Computed values

[DFT-r2SCAN] Ca3Ti2O7 (I4/mmm): theoretical density = 3.79 g/cm^3, energy relative to competing phases = 47 meV per atom, E_coh = 6.32 eV/atom [experimental value: Ca3Ti2O7 (Cmc21): density 3.75 g/cm³ (annealed at 1200 C)]
[DFT-r2SCAN] Er4Os7Ge6 (Im-3m): theoretical density = 14.22 g/cm^3, energy relative to competing phases = 15 meV per atom, density of states at the Fermi level = 0.88 per eV per atom
[r2SCAN+rVV10] Ba3SiO5 (I4/mcm): theoretical density = 5.84 g/cm^3, energy relative to competing phases = -10 meV per atom, E_coh = 6.09 eV/atom
[DFT-HSE06] RbLiH2Br2Cl2 (C2), C2 ordered phase, 44% dissimilar pairs: theoretical density = 2.434 g/cm^3, mean nearest-neighbor separation = 1.927 Å, cell length a = 10.52 Å, lattice parameter b = 8.447 Å, c = 10.77 Å, conventional unit cell angle β = 112.0 degrees
[r2SCAN+rVV10] amorphous germanium-silicon-selenium (40 at.% Ge, 13 at.% Si and 47 at.% Se) (remark: a learned potential made the glass): density (d) = 4.373 g/cm^3, Young's modulus (Y) = 33.625 GPa, average coordination number Z = 3.043, average bond length d_avg = 2.426 Å, formation energy = -0.155 eV/atom
[DFT-r2SCAN] ScGaO3 (I-4m2): theoretical density = 4.65 g/cm^3, energy relative to competing phases = 82 meV per atom, E_coh = 5.97 eV/atom
[DFT-r2SCAN] Sr2PdAg3Sn4 (P-4m2): theoretical density = 7.17 g/cm^3
[r2SCAN+rVV10] amorphous gallium-tellurium (23 at.% Ga and 77 at.% Te) (remark: a learned potential made the glass): mass per unit volume = 5.46 g/cm^3
[DFT-r2SCAN] Sr2YPSe6 (I4/mcm): theoretical density = 4.55 g/cm^3, energy relative to competing phases = 340 meV per atom, E_coh = 3.89 eV/atom, density of states at the Fermi level = 0.11 per eV per atom
[r2SCAN+rVV10] MoS2 (P-6m2): theoretical density = 4.48 g/cm^3, energy relative to competing phases = 25 meV per atom, E_coh = 5.02 eV/atom [experimental value: MoS2 (P63/mmc): cohesive energy 5.18 eV per atom; MoS2 (hexagonal, P63/mmc): density 5060 kg/m³ (298 K)]
[DFT-r2SCAN] VTa4 (R-3m): theoretical density = 14.99 g/cm^3, mean nearest-neighbor separation = 2.776 Å, cell length a = 4.599 Å, c = 14.05 Å, average nearest-neighbor distance at the 8-coordinate Ta site = 2.822 Å
[DFT-r2SCAN] MnFeNiSi (F-43m): theoretical density = 7.36 g/cm^3, energy relative to competing phases = 44 meV per atom, E_coh = 4.65 eV/atom, density of states at the Fermi level = 0.30 per eV per atom